Calculations on oldhamite (CaS) (at 600 K) with r2SCAN yield a median mean free path of heat-carrying phonons of 18 nm, a median vg of heat-carrying phonons of 3.5 km s⁻¹ and a median lifetime of heat-carrying phonons of 4.8 ps. Calculations on orthorhombic Er2SiO4Se (Pbcm, No. 57) (at 600 K) with r2SCAN yield a median mean free path of heat-carrying phonons of 6.2 nm, a median vg of heat-carrying phonons of 2.2 km s⁻¹ and a median lifetime of heat-carrying phonons of 3.2 ps. Calculations on Ga4Sb3As (P-43m) (at 300 K) with r2SCAN+rVV10 yield a median mean free path of heat-carrying phonons of 300 nm, a median vg of heat-carrying phonons of 2.3 km s⁻¹ and a median lifetime of heat-carrying phonons of 110 ps. With r2SCAN, we obtain for orthorhombic ordered Sr0.5Ca0.5TiO3 (Pmc21, No. 26) (at 300 K) a median mean free path of heat-carrying phonons of 2.7 nm, a median vg of heat-carrying phonons of 3.2 km s⁻¹ and a median lifetime of heat-carrying phonons of 1.4 ps. With r2SCAN, we obtain for hexagonal Sc5Si3 (P63/mcm, No. 193) (at 300 K) a median mean free path of heat-carrying phonons of 46 nm, a median vg of heat-carrying phonons of 4.5 km s⁻¹ and a median lifetime of heat-carrying phonons of 9.3 ps. Calculations on orthorhombic Mg14CoVO16 (Pmmm, No. 47) (at 600 K) with r2SCAN+U yield a median mean free path of heat-carrying phonons of 82 nm, a median vg of heat-carrying phonons of 5.7 km s⁻¹ and a median lifetime of heat-carrying phonons of 15 ps. Calculations on orthorhombic Ge2ON2 (Cmc21, No. 36) (at 300 K) with r2SCAN yield a median mean free path of heat-carrying phonons of 230 nm, a median vg of heat-carrying phonons of 3.7 km s⁻¹ and a median lifetime of heat-carrying phonons of 54 ps. With r2SCAN, we obtain for tetragonal Ca2OTe (P4/nmm, No. 129) (at 300 K) a median mean free path of heat-carrying phonons of 15 nm, a median vg of heat-carrying phonons of 2.4 km s⁻¹ and a median lifetime of heat-carrying phonons of 6.1 ps. With r2SCAN+U, we obtain for cubic Y3Fe2Al3O12 (Ia-3d, No. 230) (at 600 K) a median mean free path of heat-carrying phonons of 34 nm, a median vg of heat-carrying phonons of 4.1 km s⁻¹ and a median lifetime of heat-carrying phonons of 7.4 ps. Calculations on Ba3NiNb2O9 (P-3m1) (at 300 K) with r2SCAN+U yield a median mean free path of heat-carrying phonons of 33 nm, a median vg of heat-carrying phonons of 2.9 km s⁻¹ and a median lifetime of heat-carrying phonons of 11 ps. Calculations on rhombohedral ordered Ba0.5Sr0.5S (R-3m, No. 166) (at 600 K) with r2SCAN+rVV10 yield a median mean free path of heat-carrying phonons of 20 nm, a median vg of heat-carrying phonons of 2.2 km s⁻¹ and a median lifetime of heat-carrying phonons of 9.1 ps. With r2SCAN, we obtain for Ba2CuWO6 (I4/mmm) (at 300 K) a median mean free path of heat-carrying phonons of 17 nm, a median vg of heat-carrying phonons of 2.6 km s⁻¹ and a median lifetime of heat-carrying phonons of 6.6 ps. Calculations on orthorhombic SrCa2WN4 (Pbca, No. 61) (at 600 K) with r2SCAN yield a median mean free path of heat-carrying phonons of 17 nm, a median vg of heat-carrying phonons of 2.5 km s⁻¹ and a median lifetime of heat-carrying phonons of 5.3 ps. Calculations on rhombohedral In2S3 (R-3c, No. 167) (at 600 K) with r2SCAN yield a median mean free path of heat-carrying phonons of 23 nm, a median vg of heat-carrying phonons of 2.3 km s⁻¹ and a median lifetime of heat-carrying phonons of 8.0 ps. With r2SCAN, we obtain for cubic Gd3Bi5O12 (I-43m, No. 217) (at 300 K) a median mean free path of heat-carrying phonons of 36 nm, a median vg of heat-carrying phonons of 2.1 km s⁻¹ and a median lifetime of heat-carrying phonons of 19 ps. With r2SCAN+U, we obtain for Ruddlesden-Popper K3Ni2F7 (at 300 K) a median mean free path of heat-carrying phonons of 11 nm, a median vg of heat-carrying phonons of 2.7 km s⁻¹ and a median lifetime of heat-carrying phonons of 3.3 ps.